Calculated properties

We ran LDA on K₂Ga₃ [I4/mmm, No. 139] and found that its unit cell volume (Z = 4) is 506.0 Å³.
We ran r2SCAN+D4 on GeSb₃Te₅I [R3m, No. 160] and found that its volume of the conventional unit cell (hexagonal axes, Z = 3) is 990.0 Å³ and its volume per atom is 33.00 Å³.
When InGaO₃ [C2/m, No. 12] is calculated with MACE-MPA-0 (machine-learned potential), the cell volume V (Z = 4) is 239.8 Å³.
We ran r2SCAN+rVV10 on Sn₅Sb₄Te [Immm, No. 71] and found that its unit cell volume is 578.0 Å³ and its number of formula units Z is 2.
We ran r2SCAN+rVV10 on AgSn₂Sb₃ [Cc, No. 9] and found that its volume of the conventional unit cell is 805.7 Å³ and its number of formula units Z is 4.
When SnSi₂O₆ [C222, No. 21] is calculated with r²SCAN, the unit cell volume is 290.1 Å³ and the number of atoms in the cell is 18.
When Cs2Se2 [Pbam] is calculated with r2SCAN+rVV10, the unit cell volume is 296.2 Å³ and the number of atoms in the cell is 8.
When Ba₃Ti₁₄N₂₁ [R3, No. 146] is calculated with r²SCAN, the conventional cell volume (hexagonal axes) is 1482 Å³ and the number of atoms in the cell is 114.
We ran PBEsol on NiPt₃S₄ [Fmmm, No. 69] and found that its unit cell volume (Z = 4) is 563.0 Å³.
When Li2PdGa [F-43m] is calculated with PET-MAD-S 1.6 (machine-learned potential), the unit cell volume (16 atoms) is 220.8 Å³.
We ran r²SCAN on Sn₂Si₂SbPAs₂ [C2, No. 5] and found that its unit cell volume (16 atoms) is 401.5 Å³ and its volume per atom is 25.09 Å³.
We ran r²SCAN on MoPt₃Si₄ [Pnma, No. 62] and found that its volume of the conventional unit cell is 473.0 Å³, its number of atoms in the cell is 32 and its volume per atom is 14.78 Å³.